First-principles data

## Ir4ZnAlB4 (No. 12)
PBEsol results
unit cell dimension a: 12.61 Å
b-axis length: 2.907 Å
length of lattice vector c: 6.242 Å

## Mg5Ga3 (No. 193)
r2SCAN, for the best-conducting or the mean polarisation results
lowest plasmon resonance energy (max-conductivity or avg. polarization): 12.95 eV